First-principles data

[r2SCAN] hexagonal Ta2TeSe3 (P63/mmc): total spin moment = 0.00 μB/formula unit